compound & space group & theory & unit cell volume (20 atoms) [Å³] & volume per atom [Å³] \\
\hline
KLaTi2O6 & Amm2 & GGA-PBEsol & 235.4 & 11.77 \\